* Cd$_2$OS in Pna2$_1$: G0W0 from r2SCAN calculated band gap by G0W0 1.71 eV